Computed values

crystal, space group, case, functional, remark, highest zone-center phonon [cm-1]
Ni(H2PO4)2·2H2O, "P2_1/c, monoclinic", -, r2SCAN+U+rVV10, without LO-TO splitting, 3384
PbSi3CGe3, "Pmm2, orthorhombic", "+3.6% biaxial strain in the (100) plane, other dimensions held", DFT-r2SCAN, without LO-TO splitting, 682